Calculated properties

Q: What does spin-polarised G0W0@r²SCAN (with r²SCAN+U's spin-orbit coupling added) give for Mg3 Ni1 O4 [Pm-3m] (start: r²SCAN)?
A: The band gap by G0W0 from r2SCAN with spin-orbit coupling is 4.48 eV, the splitting of the conduction edge between the spins by G0W0 from r2SCAN with spin-orbit coupling is 0.00 eV and the margin from the conduction edge up to the lowest empty d level by G0W0 from r2SCAN with spin-orbit coupling is 0.00 eV.